Calculated properties

We ran PBEsol on Sr2AlNbO6 (I4/m) (+1.2% uniaxial strain along [110]) and found that its lowest zone-center optical phonon frequency (negative if imaginary) is -51.19 cm⁻¹, its mean electronic dielectric constant ε∞ is 4.639 and its n_avg (long-wavelength limit, mean over directions) is 2.154.

When FrNaHgTe₂ (francium sodium mercury telluride) (No. 67) is calculated with r2SCAN+rVV10, the ΔEf is -0.8 eV/atom.

We ran r²SCAN on the 193Ir Mössbauer parameters of NaMgIrO₄ (sodium magnesium iridium oxide) (No. 74) and found that its Ir isomer shift relative to Ir metal is 0.21 mm/s.

We ran HSE06 on ZrAuAl intermetallic (No. 186) (with the lattice vectors of ZrAuGa) and found that its electronic DOS in a window of about ±0.2 eV centered on the Fermi energy is 0.205 states/eV per atom.